First-principles data

Compound, Symmetry, Theory, Wire grid polarizer contrast ratio at 193 nm [dB], Wire-grid transmission for the passed polarisation at 193 nm [%]
monoclinic wolframite NbScO4, -, "Meep, on r²SCAN with the gap of HSE06", 39.2, 18
BiZnMg14, "P-6m2, no. 187", "Meep, on r²SCAN", -2.4, 28